Simulation summary

HSEsol run on Mg-Ir-Al compound Mg2IrAl3 (P6_3/mmc) finished: DOS within ~0.4 eV of E_F = 0.329 states/eV per atom
DFT (PBEsol) run on Mn6S4SeTe (Cm), +1.5% [001] uniaxial strain (remark: not the ground state) finished: DOS within ~0.4 eV of E_F = 0.620 states/eV per atom, spin polarization near the Fermi level = -22.22 %, maximum site-projected spin moment = 4.197 μ_B, total energy per atom referenced to zero strain = 0.569 meV per atom, uniaxial stress (tension positive) = 0.589 GPa
DFT (PBEsol) run on Tm-Cd compound TmCd3 (Pm-3m) finished: DOS within ~0.4 eV of E_F = 2.397 states/eV per atom, spin polarization near the Fermi level = -74.09 %, maximum site-projected spin moment = 1.276 μ_B
N12 run on C12H12Br4CuN2 (P-1), at 8 GPa finished: DOS within ~0.4 eV of E_F = 0.076 states/eV per atom
OFR2 run on copper hafnium zirconium sulfide Cu2HfZr2S8 (C2/m) finished: DOS within ~0.4 eV of E_F = 0.395 states/eV per atom
hybrid DFT (HSE06) run on ordered W2.5Mo0.5Al (P-4m2), Ge on the Al site, substituted fraction x = 1/8 finished: DOS within ~0.4 eV of E_F = 0.343 states/eV per atom
DFT (PBEsol) run on Y6As5S (C2/m), neutral Y vacancy (site 2 of 2), 36-atom supercell finished: DOS within ~0.4 eV of E_F = 0.187 states/eV per atom
hybrid DFT (HSE06) run on HfSi5Mo2Ru4 (I4/mmm) finished: DOS within ~0.4 eV of E_F = 0.393 states/eV per atom